First-principles data

According to HSE, Sc on Ca's site in CaSc2O4 in Fd-3m (remark: further charges may be stable) has a (+/0) donor level above the valence band of 5.52 eV and a (+/0) donor level below the conduction band of 0.05 eV.
At the r²SCAN level, a (111) slab of YThB5 in P21/c, No. 14 shows an E_vac − E_F of 2.57 eV.
According to GAM, SrO2 in Cmcm, No. 63 (-3% [100] uniaxial strain, lateral dimensions fixed) has a lowest zone-centre optic mode frequency (negative when imaginary) of 68.19 cm^-1, an average high-frequency dielectric constant of 2.804 and a static refractive index n(0) averaged over directions of 1.675.
According to r²SCAN, Pb2ZrSnO6 in Pm has a heat of formation of -2.23 eV atom⁻¹.
At the HSE level, a (0001) slab of WSeS in P-3m1, No. 164 (terminated by Se over W, from the bulk band edges) shows a CBM depth below vacuum of 3.45 eV.
At the GGA-PBEsol level, Cd2Zn2SeTe3 in R3m, No. 160 shows an electron band mass of 0.06 mₑ.
According to r²SCAN, a (30-1) slab of ZnBeSe2 in Cm, No. 8 (terminated by Zn2Be2Se3 over Se and, on the other side, terminated by Se over Zn2Be2Se3) has an average surface energy of 0.49 J/m², an energy of the lowest unoccupied surface state below the CBM of 0.29 eV and a mean tensile surface stress averaged over in-plane directions of 0.4 N/m.
At the r²SCAN level, Rh2GeAs in P21/m, No. 11 shows an avg. Bader charge (Rh) of -0.27 e, an avg. Bader charge (Ge) of 0.41 e and an avg. Bader charge (As) of 0.12 e.
According to r2SCAN with HSE06 band edges, a Ca-on-K substitution (Ca_K) in scheelite-type KIO4 (equilibrated with the crystal's decomposition phases) (remark: further charges may be stable) has an energy of formation for net charge +1 with the electron chemical potential at the VBM of -2.21 eV.
According to r2SCAN+rVV10, La2YBi3 in I4/mmm, No. 139 has a λ at the reflectance dip of 690 nm and a reflectivity at the bottom of the spectral dip of 39 %.
According to r²SCAN, Dy12Re5C15 in P-62m, No. 189 has a reflectivity at 450 nm of 42 %, a reflectivity at 550 nm of 42 %, a reflectivity at 633 nm of 42 % and a reflectivity at 650 nm of 41 %.
According to HSE, Hf2RhAu3 in P4mm, No. 99 (+1% uniaxial deformation along [110]) has a near-Fermi-level density of states (DOS, window half-width ≈ 0.2 eV) of 0.344 states/eV per atom, an energy relative to the unstrained structure of 1.435 meV atom⁻¹ and an applied uniaxial stress (σ > 0 for tension) of 2.587 GPa.
According to HSE06 + spin-orbit coupling, hole-type charge carriers in Ag2SiP2 in I-42d, No. 122 has a (PF/τ)_max (300 K) of 7.2 ×10¹⁰ W/(m K² s), a (PF/τ)_max (600 K) of 24 ×10¹⁰ W/(m K² s) and a (PF/τ)_max (900 K) of 40 ×10¹⁰ W/(m K² s).
At the r2SCAN+rVV10 level, RbNaNp2Br8 in P-1, No. 2 shows an E above hull of 98 meV atom⁻¹, an atomization energy per atom of 3.82 eV atom⁻¹, a ρ of 4.66 g/cm3 and a formation energy with SOC of -1.810 eV atom⁻¹.
At the r²SCAN level, the (110) surface of MgZnZrO4 in Imma (ending in half a plane of Zn over MgZrO4) shows a theoretical energy gap at the surface of 3.47 eV.
At the an independent-particle absorption spectrum (r2SCAN, shifted to HSE06's gap) level, Hg2Mo2O7 in P-1, No. 2 shows a theoretical absorption onset relative to the band gap of 0.23 eV, a birefringence at 589 nm of 0.527 and a refractive index at 589 nm of 2.53.
According to r²SCAN, Au6GaAl in I4/mmm, No. 139 has an average volume per atom of 17.3 Å³ per atom.
According to HSE06 + spin-orbit coupling, an InAs0.375P0.625/AlP0.4375Sb0.5625 heterostructure on a (001) InP substrate has a valence band step from AlP0.4375Sb0.5625 to InAs0.375P0.625 of -0.173 eV, a theoretical bandgap of InAs0.375P0.625 of 0.956 eV and a theoretical bandgap of AlP0.4375Sb0.5625 of 1.367 eV.
According to r2SCAN+U, MgNiPt2O6 in Cmmm, No. 65 (calculated at 600 K) has a median free path ℓ of the phonons that carry heat of 52 nm, a median v_g of heat-carrying phonons of 3.4 km s⁻¹ and a median heat-carrier lifetime of 14 ps.
According to r²SCAN, the (011) surface of Mg4Al in Immm (ending in Mg over Mg and Al) has an outward relaxation of surface Mg atoms relative to the slab center of -0.25 angstrom.
At the r2SCAN+U+rVV10 level, Bi2CuCoO6 in Cm, No. 8 shows a heat of formation of -1.10 eV atom⁻¹.
At the r²SCAN level, YRh2PdB in P4/mmm, No. 123 shows an ε_1 at 633 nm of 12 and an Im(ε) at 633 nm of 33.
According to r²SCAN, Sc2MgPt3 in P4/mmm, No. 123 has an interband ε_2 at 0.5 eV of 43, an interband ε_2 at 0.75 eV of 21, an interband ε_2 at 1 eV of 15, an interband ε_2 at 1.25 eV of 12, an interband ε_2 at 1.5 eV of 14 and an interband ε_2 at 2 eV of 8.9.
At the r²SCAN level, Co5As in P4/mmm, No. 123 shows an average volume per atom of 12.9 Å³ per atom.
According to r2SCAN + spin-orbit coupling, hole-type charge carriers in Ba2HfO4 in I4/mmm, No. 139 has a 300 K Seebeck coefficient when doped to 1e+18 carriers per cubic centimeter of 694 μV K⁻¹, a 300 K Seebeck coefficient when doped to 1e+19 carriers per cubic centimeter of 496 μV K⁻¹, a 300 K Seebeck coefficient when doped to 1e+20 carriers per cubic centimeter of 300 μV K⁻¹ and a 300 K Seebeck coefficient when doped to 1e+21 carriers per cubic centimeter of 123 μV K⁻¹.
At the GGA-PBEsol level, Al2ZrO5 in Cmcm, No. 63 (-1% biaxial strain parallel to (001)) shows a lowest zone-centre optic mode frequency (negative when imaginary) of 39.74 cm^-1, an average high-frequency dielectric constant of 3.701 and a static refractive index n(0) averaged over directions of 1.924.
At the optPBE-vdW level, W3Ge in P4/mmm, No. 123 (in the V3Ge lattice) shows a theoretical energy gap of 0.00 eV.
At the PET-MAD-S 1.6 (machine-learned potential) level, MgTiAuLi in F-43m, No. 216 shows a heat of formation of -0.30 eV atom⁻¹.
At the r2SCAN+rVV10 level, YAgTeSe in Cmm2, No. 35 (calculated at 300 K) shows a cubic-to-harmonic force ratio in percent at classical thermal displacements of 24, a Γ_4ph as a percentage of Γ_total for heat-carrying phonons of 18 and a percentage of κ_lat carried by phonon coherences of 22.
According to r²SCAN, Mg3In in P63/mmc, No. 194 has a bulk elastic modulus of 44 GPa.
According to r²SCAN, AgCuScF6 in C2/c has an rms displacement of Ag along the a axis at 298 K of 0.152 angstrom, an rms vibrational amplitude of Ag in the b direction at 298 K of 0.144 angstrom, a root-mean-square displacement of silver along the c axis at 298 K of 0.129 angstrom, an rms displacement of Cu along the a axis at 298 K of 0.121 angstrom, an rms vibrational amplitude of Cu in the b direction at 298 K of 0.112 angstrom and a root-mean-square displacement of copper along the c axis at 298 K of 0.154 angstrom.
According to r²SCAN, the (110) surface of HgZnSe2 in Pna21 has an E_surf of 0.24 J/m².